formula  symmetry  case  theory  result  observed
trigonal YScGaN3  P3m1, No. 156  -  DFT (PBEsol)  lowest optical phonon at the zone centre (negative if imaginary) 94.23 cm⁻¹; mean linear thermal expansion coefficient at 300 K 10.66 10⁻⁶/K; thermal expansion coefficient across the c axis at 300 K 10.43 10⁻⁶/K; thermal expansion coefficient along the c axis at 300 K 11.14 10⁻⁶/K; mean Grüneisen parameter at 300 K 2.181; heat capacity at constant pressure at 300 K 122.46 J/(mol K)  -
trigonal Ru2Pt  P-3m1, No. 164  -  PET-OMAD-S (machine-learned potential)  entropy at 298.15 K 96.18 J/(mol K)  -
LiRh2P  Fm-3m  -  a learned potential, quasi-harmonic to first order, at constant pressure, on a structure that the potential relaxed and DFT didn't  heat capacity at constant pressure at 300 K by a learned potential 87.6 J/(mol K)  -
hexagonal CuPt  P-6m2, No. 187  -  PET-OMAD-S (machine-learned potential)  entropy at 298.15 K 74.72 J/(mol K)  -
trigonal InB2N3  P3m1, No. 156  -  PET-OMAD-S (machine-learned potential)  entropy at 298.15 K 66.96 J/(mol K)  -
trigonal LuCuS2  P3m1, No. 156  -  r2SCAN, harmonic  ratio of the lowest phonon gap's upper edge to its lower (1 if there is no gap) by r2SCAN 1.1; zero-point energy by r2SCAN 34.3 meV per atom; vibrational entropy at 298 K by r2SCAN 131.6 J/(mol K)  -
ScPd2In  Fm-3m  -  a learned potential, harmonic, on a structure that the potential relaxed and DFT didn't  ratio of the lowest phonon gap's upper edge to its lower (1 if there is no gap) by a learned potential 1.29; zero-point energy by a learned potential 25.1 meV per atom; vibrational entropy at 298 K by a learned potential 154.8 J/(mol K)  -
NaYF4  P3  -  PET-MAD corrected by r2SCAN, by thermodynamic integration  melting point 988 K; heat of fusion by a potential corrected by DFT 57.0 kJ/mol; change of volume on melting by a potential corrected by DFT 16.7 %  -
cubic Tl3TaSe4  I-43m, No. 217  element: Tl  a learned potential, harmonic, at constant volume, on a structure that the potential relaxed and DFT didn't  harmonic heat capacity at 298 K by a learned potential 193.6 J/(mol K)  -
rhombohedral AlH3  R-3c, No. 167  at a pressure of 3 GPa  DFT-LDA  entropy at 298.15 K 29.500 J/(mol K)  AlH3 (R-3c) at ambient pressure: standard entropy 30 J/(mol K) (single crystal, 298 K)
rhombohedral RbNbCl6  R-3, No. 148  element: Rb  r2SCAN+rVV10, harmonic  ratio of the lowest phonon gap's upper edge to its lower (1 if there is no gap) by r2SCAN 1.31; zero-point energy by r2SCAN 30.0 meV per atom; vibrational entropy at 298 K by r2SCAN 307.2 J/(mol K); harmonic heat capacity at 298 K by r2SCAN 186.4 J/(mol K); mean frequency of Rb's vibrations by r2SCAN 56 cm⁻¹; root-mean-square displacement of Rb along one axis at 298 K by r2SCAN 0.196 Å  -
monoclinic Li2MoO3  C2/m, No. 12  -  harmonic phonons (r2SCAN+U, with PBEsol+U's Born charges)  most imaginary phonon (negative, or 0 if there is none) by r2SCAN+U 0 cm⁻¹; top of the phonon spectrum by r2SCAN+U 723 cm⁻¹; mean phonon frequency by r2SCAN+U 362 cm⁻¹; ratio of the lowest phonon gap's upper edge to its lower (1 if there is no gap) by r2SCAN+U 1; zero-point energy by r2SCAN+U 67.4 meV per atom; vibrational entropy at 298 K by r2SCAN+U 103.2 J/(mol K)  -